Computed values

When Te in Cmmm is calculated with r²SCAN+D3(BJ) (remark: doubtful: the cell's symmetry or starting geometry may have kept it from a lower structure), the average DOS within approximately ±0.4 eV of the Fermi level is 0.581 states/eV per atom.

We ran DFT-r2SCAN on CaY3Mg6 in P21/m and found that its EFG tensor eigenvalue Vzz for Ca is -0.86 ×10²¹ V/m², its (Vxx − Vyy)/Vzz at the Ca site is 0.13, its Ca NQCC (absolute value) is 0.853 MHz and its Ca NQR frequency ν_NQR (highest line) is 0.182 MHz.

We ran DFT-r2SCAN on La2CoGe in P21/m and found that its volume per atom is 26 Å³/atom.

We ran DFT-r2SCAN on SrPdH3 in Pm-3m and found that its distance between the nearest palladium and hydrogen atoms is 1.91 Å and its distance between the nearest strontium and hydrogen atoms is 2.70 Å.

We ran HSE06+D3 on C2BrNO in P-1 (3 GPa) and found that its computed bandgap energy is 3.9 eV.

We ran DFT-r2SCAN on Ca4RhAu in C2/c and found that its second-order elastic constant C44 is 15.2 GPa, its second-order elastic constant C55 is 16.7 GPa, its second-order elastic constant C66 is 7.3 GPa, its second-order elastic constant C15 is 6.4 GPa, its second-order elastic constant C25 is 3.8 GPa and its second-order elastic constant C35 is -0.9 GPa.

We ran DFT-r2SCAN on LaMgSn2 in I-42m and found that its CIELAB lightness L* is 81, its CIELAB red-green coordinate a* is 0.00, its CIE 1976 b* coordinate is 1 and its colour coordinate C* (CIELAB) is 1.

When KCu3Te2 in C2/m is calculated with DFT-r2SCAN, the density is 5.70 g/cm^3.

When Ba2Ca2As2O in I4/mmm is calculated with DFT-r2SCAN, the computed minimum direct band gap is 0.84 eV.

When Pt3Sc on amorphous ZrO2 is calculated with DFT-r2SCAN (remark: a learned potential made the glass; this method failed a lab check: effective work function on HfO₂), the effective metal work function is 4.431 eV.

When indium monotelluride (110) [Fm-3m] deposited on strontium nitride iodide (10-14) [R-3m] is calculated with r²SCAN+rVV10 with HSE06 band edges (remark: this method failed a lab check: a barrier's change between two metals on one substrate), the electron injection barrier is 2.00 eV and the hole injection barrier is 0.80 eV.

When MgCrAs in P4/nmm is calculated with DFT-r2SCAN, the volume per atom is 18 Å³/atom.